| Crystal | Space group | Functional | 450 nm reflectance [%] | 550 nm reflectance [%] | 633 nm reflectance [%] | 650 nm reflectance [%] |
|---|---|---|---|---|---|---|
| AlGa14Sn | P4/mmm | r2SCAN | 93 | 93 | 93 | 93 |